We ran DFT-r2SCAN on Ta4Ru5Al [P4/mmm] and found that its mean Bader charge (Ta) is 1.24 e, its mean Bader charge (Ru) is -1.37 e and its mean Bader charge (Al) is 1.90 e.